r2SCAN gives Ba2SrAu3 (P-3m1) a formation energy relative to the convex hull of 45 meV per atom, a cohesive energy of the solid of 3.44 eV atom⁻¹, a DOS at E_F of 0.72 per eV per atom, a γ_bare of 10.20 mJ/(mol K²), a volumetric mass density of 8.67 g/cc and a formation energy with SOC of -0.743 eV atom⁻¹.